{"compound": "EuY7Si7O28P", "space_group": "P1, No. 1", "method": "r2SCAN", "shear modulus [GPa]": 57, "Young's modulus [GPa]": 144}
{"compound": "VLaN3", "space_group": "P1, No. 1", "method": "r2SCAN", "N–N nearest-neighbor distance [Å]": 1.34, "closest V–N contact distance [Å]": 1.69, "closest La–N contact distance [Å]": 2.41}
{"compound": "Al2MnTi", "space_group": "P4/mmm, No. 123", "method": "PBEsol", "room-temperature resistivity [uOhm cm]": 20}
{"compound": "ErCo2B2", "space_group": "I4/mmm", "method": "r2SCAN", "unscreened plasma frequency [eV]": 4.56, "v_F,rms [×10⁵ m/s]": 5.53, "ρ_0 × λ [×10⁻¹⁶ Ω m²]": 13.5, "smallest principal plasma frequency [eV]": 4.09, "maximum plasma frequency [eV]": 5.39, "resistivity–mean free path product along the best axis [×10⁻¹⁶ Ω m²]": 9.63}
{"compound": "OsMgPbO6", "space_group": "P312, No. 149", "method": "r2SCAN", "N(E_F) with SOC [per eV per atom]": 0.09}
{"compound": "MnSiB", "space_group": "P21/m, No. 11", "method": "r2SCAN", "net magnetization [μB/atom]": 0.0}
{"compound": "Nb2Ca4O9", "space_group": "P21/c, No. 14", "system": "p-type carriers", "method": "HSE06 + spin-orbit coupling", "remark": "The holes are so heavy that they may hop rather than move in bands, which the calculation assumes", "S at carrier concentration 1e+18 cm⁻³ and T = 300 K [μV K⁻¹]": 737, "S at carrier concentration 1e+19 cm⁻³ and T = 300 K [μV K⁻¹]": 539, "S at carrier concentration 1e+20 cm⁻³ and T = 300 K [μV K⁻¹]": 341, "S at carrier concentration 1e+21 cm⁻³ and T = 300 K [μV K⁻¹]": 148}
{"compound": "Sr2CaTe3", "space_group": "P-3m1", "method": "r2SCAN+rVV10", "K_0 [GPa]": 38}
{"compound": "Cs2GeF6(111)/Ba3P2O8(0001)", "method": "r2SCAN+rVV10", "interfacial work of separation [J/m2]": 0.310, "smallest cross-interface atomic separation [Å]": 3.00, "interfacial dipole shift [eV]": -0.00127}
{"compound": "MgLaIrGe2", "space_group": "I-4m2", "system": "(100) surface, 10.4 Å film", "method": "HSE06", "calculated energy gap [eV]": 0.0}
{"compound": "wolframite-type gallium orthotantalate", "space_group": "P2/c, No. 13", "system": "Ta-on-Ga antisite defect, at the chemical potential limit most favorable to the defect", "method": "r2SCAN with HSE06 band edges", "formation energy at the VBM for charge state +2 [eV]": -6.99, "formation energy at the VBM for charge state 0 [eV]": 1.98}
{"compound": "Li2Zr7S9", "space_group": "P3m1", "method": "PBEsol", "average volume per atom [Å³ per atom]": 17}
{"compound": "LiLaW2O8", "space_group": "P-1", "method": "r2SCAN", "calculated direct gap E_g^dir [eV]": 4.05, "bandgap calculated with spin–orbit coupling (SOC) [eV]": 3.95}
{"compound": "TiC(111)/4H-SiC(0001) interface with Co substituted for Ti", "system": "3.05×10¹⁴ atoms/cm²", "method": "HSE06", "remark": "a lone dopant may differ; an idealized interface; the same calculation in r2SCAN failed its lab check on Si and Ge", "relative energy E_rel at the titanium site in the 1st atomic plane of TiC (main interface site taken as zero) [eV]": 0.00, "E(Ti site, bulk TiC) − E(main interface site) [eV]": 1.82}
{"compound": "scandium tungstate", "space_group": "Pbcn, No. 60", "method": "r2SCAN", "average phonon frequency of the Sc atoms [cm^-1]": 280, "average phonon frequency of the W atoms [cm^-1]": 204, "average phonon frequency of the O atoms [cm^-1]": 446}
{"compound": "MgV6O5F19", "space_group": "P1", "method": "r2SCAN+U+rVV10", "energy above the convex hull [meV atom⁻¹]": 39, "density [g cm⁻³]": 3.45}
{"compound": "Ca2AuZn4Ga3", "space_group": "P-4m2", "method": "r2SCAN", "average volume per atom [Å³ per atom]": 19}
{"compound": "Sb3AsTe6", "space_group": "Cm", "method": "r2SCAN+D4", "shear modulus [GPa]": 18, "Young's modulus [GPa]": 45}
{"compound": "La2WO6", "space_group": "Pmn21", "system": "N on O's site, site 2a at 0 0.45 0.54", "method": "r2SCAN with HSE06 band edges", "trap level E_t − E_v (3+/2+) [eV]": 0.94, "trap depth E_c − E_t (3+/2+) [eV]": 3.39}
{"compound": "SbAs3", "space_group": "Pmmn", "method": "r2SCAN", "ε_1 at 633 nm": 3.1, "Im(ε) at 633 nm": 23}
{"compound": "BiCaO3", "space_group": "R3, No. 146", "method": "r2SCAN", "stiffness matrix element C15 [GPa]": 8.0}
{"compound": "AgAuNb4Br4F24", "space_group": "P-1", "method": "rev-vdW-DF2", "formation energy [eV/atom]": -2.4}
{"compound": "Tl2SiSe3", "space_group": "P-1, No. 2", "method": "r2SCAN", "formation energy [eV/atom]": -0.6}
{"compound": "InPdO2", "space_group": "R-3m, No. 166", "method": "PBEsol", "remark": "without LO-TO splitting", "ω_max(Γ) [cm^-1]": 648}